- Fe2Ge3O8 (P43212): r2SCAN+U largest atomic moment 3.32 μB, magnetisation 0.00 T, lead of parallel spins over the best other order -15 meV per magnetic atom
- NiCa2O3Cl (P4/nmm): r2SCAN+U+rVV10 (remark: the magnetic order is undecided) largest atomic moment 1.06 μB, magnetisation 0.12 T, size of the spin polarisation at Fermi level 100 %, lead of parallel spins over the best other order 0.0 meV per magnetic atom
- Pd3CuO4 (Pmna): r2SCAN+rVV10 largest atomic moment 0.57 μB, magnetisation 0.00 T, lead of parallel spins over the best other order -44 meV per magnetic atom
- cubic Laves phase Zn2Hf: r2SCAN meta-GGA largest atomic moment 0.61 μB, magnetisation 0.25 T, size of the spin polarisation at Fermi level 5 %, lead of parallel spins over the best other order 40 meV per magnetic atom
- Sc2Mn2Fe15 (R-3m): r2SCAN meta-GGA largest atomic moment 3.57 μB, magnetisation 2.02 T, size of the spin polarisation at Fermi level 60 %, lead of parallel spins over the best other order 48 meV per magnetic atom
- La6ZrO12 (R-3): r2SCAN meta-GGA largest atomic moment 0.30 μB, magnetisation 0.07 T, size of the spin polarisation at Fermi level 99 %, lead of parallel spins over the best other order 13 meV per magnetic atom
- NaLaV2O5F (Pmma): r2SCAN meta-GGA largest atomic moment 1.14 μB, magnetisation 0.00 T, size of the spin polarisation at Fermi level 0.00 %, lead of parallel spins over the best other order -28 meV per magnetic atom
- TiMoCo2Ge2 (Pmn21): r2SCAN+rVV10 (remark: the magnetic order is undecided) largest atomic moment 0.46 μB, magnetisation 0.00 T, size of the spin polarisation at Fermi level 0.00 %, lead of parallel spins over the best other order -2 meV per magnetic atom
- Au2Hf (I4/mmm): r2SCAN meta-GGA (remark: the magnetic order is undecided) largest atomic moment 0.09 μB, magnetisation 0.04 T, size of the spin polarisation at Fermi level 27 %, lead of parallel spins over the best other order 4 meV per magnetic atom
- Sc2FeYO6 (P63/mmc): r2SCAN+U largest atomic moment 4.01 μB, magnetisation 0.00 T, lead of parallel spins over the best other order -7 meV per magnetic atom
- VBa2Se4 (P21/m): r2SCAN+rVV10 (remark: the magnetic order is undecided) largest atomic moment 0.96 μB, magnetisation 0.00 T, lead of parallel spins over the best other order -1 meV per magnetic atom
- MnAl(AsO4)2 (C2): HSE06 hybrid DFT largest atomic moment 3.20 μB, magnetisation 0.25 T, lead of parallel spins over the best other order 0.0 meV per magnetic atom
- CuCrF6 (R-3): r2SCAN meta-GGA largest atomic moment 2.04 μB, magnetisation 0.13 T, lead of parallel spins over the best other order -89 meV per magnetic atom
- FeNi2Pd (P4/mmm): r2SCAN meta-GGA largest atomic moment 3.34 μB, magnetisation 1.25 T, size of the spin polarisation at Fermi level 52 %, lead of parallel spins over the best other order 105 meV per magnetic atom
- CoNiYO4 (P21/m): r2SCAN+U largest atomic moment 1.69 μB, magnetisation 0.08 T, lead of parallel spins over the best other order -57 meV per magnetic atom
- SnCo7Sr16Te8O48 (P-1): r2SCAN+U (remark: the magnetic order is undecided) largest atomic moment 2.62 μB, magnetisation 0.03 T, lead of parallel spins over the best other order -12 meV per magnetic atom
- Y7B (Pmma): r2SCAN meta-GGA (remark: the magnetic order is undecided) largest atomic moment 0.46 μB, magnetisation 0.22 T, size of the spin polarisation at Fermi level 4 %, lead of parallel spins over the best other order 1 meV per magnetic atom
- OsCrO4 (P21/c): r2SCANh largest atomic moment 2.34 μB, magnetisation 0.00 T
- inverse spinel NFO (Imma): r2SCAN+U largest atomic moment 3.96 μB, magnetisation 0.32 T [observed: NiFe2O4 (inverse spinel, Fd-3m): ordered moment = 4.73 μB (for Fe, octahedral B site, neutron diffraction); NiFe2O4 (trevorite, Fd-3m): saturation magnetisation = 0.339 T]
- GaZn2Ti3 (Cmmm): r2SCAN meta-GGA largest atomic moment 0.82 μB, magnetisation 0.00 T, size of the spin polarisation at Fermi level 0.00 %, lead of parallel spins over the best other order -9 meV per magnetic atom
- MnLaBaF7 (P21/c): r2SCAN+U (remark: the magnetic order is undecided) largest atomic moment 4.24 μB, magnetisation 0.40 T, lead of parallel spins over the best other order 0.0 meV per magnetic atom
- Ca2Y (P-3m1): r2SCAN meta-GGA (remark: the magnetic order is undecided) largest atomic moment 0.51 μB, magnetisation 0.00 T, size of the spin polarisation at Fermi level 0.00 %, lead of parallel spins over the best other order -4 meV per magnetic atom
- Pd10FeB3 (Fm-3m): r2SCAN meta-GGA largest atomic moment 3.66 μB, magnetisation 0.00 T, size of the spin polarisation at Fermi level 0.00 %, lead of parallel spins over the best other order -28 meV per magnetic atom
- NaGdTi2O6 (Pmn21): r2SCAN+U (remark: the magnetic order is undecided) largest atomic moment 6.87 μB, magnetisation 0.73 T, lead of parallel spins over the best other order 0.0 meV per magnetic atom